formula	symmetry	case	method	result
C6H14ClNO	P21	-	r2SCAN+rVV10	energy above hull 124 meV/atom; cohesive energy 4.13 eV/atom; density 1.30 g/cm³
monoclinic Ga2PtRh3	P2/m, no. 10	-	PBEsol	lowest optical phonon at the zone centre (negative if imaginary) 64.61 cm⁻¹
tetragonal Cu2ScLuO2Se2	P4mm, no. 99	-1.5% uniaxial strain along [110]	PBEsol	hole mass (harmonic mean over directions) 0.485 m_e; median energy of the optical transitions 4.754 eV; energy relative to the unstrained cell 1.627 meV/atom; uniaxial stress, positive in tension -2.266 GPa
tetragonal PdFeSc2	P4/mmm, no. 123	-	r2SCAN	site moments (Sc) -0.32 μB; site moments (Fe) 2.34 μB
AlB2-type chromium diboride	-	+0.75% biaxial strain in the (11-20) plane	SOGGA	lowest optical phonon at the zone centre (negative if imaginary) 428.8 cm⁻¹
orthorhombic Pb3Sn5Si2	Imm2, no. 44	-	r2SCAN	formation energy 0.19 eV/atom
tetragonal Pb4C3Ge	I-42m, no. 121	-	PBEsol	volume 21.2 Å³/atom
tetragonal MnZn2CuS4	I-42m, no. 121	-	r2SCAN	mean on site force constant (Cu) 83 N/m; mean on site force constant (Zn) 106 N/m; mean on site force constant (Mn) 134 N/m; mean on site force constant (S) 141 N/m